First-principles data

LaAu₂Si₂ (space group I4/mmm, tetragonal) was studied in r2SCAN, where its conventional cell volume equals 195.9 Å³ and its number of atoms in the cell equals 10.
Mo₃Fe₃AlGe (space group Pm, monoclinic) was studied in PBE, where its conventional cell volume (8 atoms) equals 111.6 Å³.
FeRh2 (space group I4/mmm) was studied in r2SCAN, where its conventional cell volume equals 79.98 Å³, its number of atoms in the cell equals 6 and its volume per atom equals 13.33 Å³.
Within PET-MAD-S 1.6 (machine-learned potential), HfZr₃TiN₅ (space group Imm2, orthorhombic) is found to have a conventional cell volume of 231.6 Å³, a number of atoms in the cell of 20 and a volume per atom of 11.58 Å³.
Within r2SCAN, AuBe5-type LuCu₅ is found to have a conventional cell volume of 329.3 Å³, a number of atoms in the cell of 24 and a volume per atom of 13.72 Å³.
Within r2SCAN, Ta5Mo10ZnGe5C12 (space group P31m) is found to have a conventional cell volume of 411.2 Å³ and a number of atoms in the cell of 33.
Within r2SCAN, IrPtNi₃Al₅ (space group P4mm, tetragonal) is found to have a conventional cell volume of 126.3 Å³ and a number of formula units Z of 1.
MnPt (space group P4/mmm, tetragonal) was studied in PBE, where its conventional cell volume equals 29.26 Å³ and its number of atoms in the cell equals 2.
Within r2SCAN, Ca₂GaSnN (space group P2₁/m, monoclinic) is found to have a conventional cell volume (10 atoms) of 214.6 Å³.
Within TM, Sb2Te3 (space group R-3c) is found to have a conventional cell volume (hexagonal axes) of 1037 Å³ and a number of formula units Z of 6.
Ba₂O₂Te (space group C2/m, monoclinic) was studied in HISS, where its conventional cell volume equals 259.4 Å³ and its number of formula units Z equals 2.
Within r2SCAN, LiLu₂IrO₆ (space group P2₁/c, monoclinic) is found to have a conventional cell volume of 218.6 Å³ and a number of formula units Z of 2.
Ca8SnBi5 (space group I-4) was studied in r²SCAN+rVV10, where its conventional cell volume (28 atoms) equals 885.1 Å³.
Mn₂Ta₂CSi₂ (space group I4/mmm, tetragonal) was studied in LDA, where its conventional cell volume (Z = 2) equals 172.2 Å³ and its volume per atom equals 12.30 Å³.
Within r2SCAN, ScW2Al4 (space group I4/mmm) is found to have a conventional cell volume (Z = 2) of 230.7 Å³ and a volume per atom of 16.48 Å³.
Within r2SCAN, Mg3Au2Bi (space group P4/mmm) is found to have a conventional cell volume of 123.4 Å³ and a number of formula units Z of 1.
Within MEAM (force field), L12 Pd₃Fe is found to have a conventional cell volume of 56.92 Å³, a number of formula units Z of 1 and a volume per atom of 14.23 Å³.
Tb₈Fe₅B₁₂ (space group Immm, orthorhombic) was studied in PBE, where its conventional cell volume equals 692.5 Å³ and its number of atoms in the cell equals 50.
AsNO (space group I2₁2₁2₁, orthorhombic) was studied in LDA, where its conventional cell volume equals 175.3 Å³ and its number of formula units Z equals 4.
Au₃AlGa₂Te₆ (space group Cm, monoclinic) was studied in PBEsol, where its conventional cell volume (Z = 2) equals 724.3 Å³.
TiV₃O₈ (space group P2/m, monoclinic) was studied in SevenNet-0 (machine-learned potential), where its conventional cell volume equals 124.9 Å³ and its number of atoms in the cell equals 12.
Within MACE-MPA-0 (machine-learned potential), MgSiSb2 (space group P4/mmm) (remark: doubtful: it relaxed to a cell whose proportions differ from the given one's by over 8%) is found to have a conventional cell volume of 91.90 Å³ and a number of formula units Z of 1.
HfRh₃₁ (space group Pm3̄m, cubic) was studied in r2SCAN, where its conventional cell volume (Z = 1) equals 444.5 Å³ and its volume per atom equals 13.89 Å³.
HgMg₃S₂Te₂ (space group P3m1, trigonal) was studied in r2SCAN, where its conventional cell volume (8 atoms) equals 226.8 Å³.
Within PET-OMAD-S+D3(BJ) (machine-learned potential), ZnCl₂ (space group P4₂/nmc, tetragonal) is found to have a conventional cell volume (6 atoms) of 135.5 Å³.
HfNb₂Rh₆Zn₃ (space group Immm, orthorhombic) was studied in r2SCAN, where its conventional cell volume (24 atoms) equals 354.9 Å³.
FeVO4 (space group C2221) was studied in r²SCAN+U, where its conventional cell volume (24 atoms) equals 505.0 Å³.
CaRh₂Sn (space group P4/mmm, tetragonal) was studied in r2SCAN, where its conventional cell volume equals 69.80 Å³, its number of atoms in the cell equals 4 and its volume per atom equals 17.45 Å³.
Within r2SCAN, ThCuAl (space group P6₃mc, hexagonal) is found to have a conventional cell volume (Z = 2) of 129.2 Å³.
KSbS₂ (space group C2/c, monoclinic) was studied in r2SCAN, where its conventional cell volume equals 477.3 Å³, its number of formula units Z equals 4 and its volume per atom equals 29.83 Å³.
Within r²SCAN+D3(BJ), CH₆F₆N₃As (space group R3̄m, rhombohedral) is found to have a conventional cell volume (hexagonal axes) of 960.0 Å³ and a number of formula units Z of 6.
W2VSi6 (space group C2/m) was studied in PET-OMat-S (machine-learned potential), where its conventional cell volume (Z = 2) equals 241.8 Å³ and its volume per atom equals 13.43 Å³.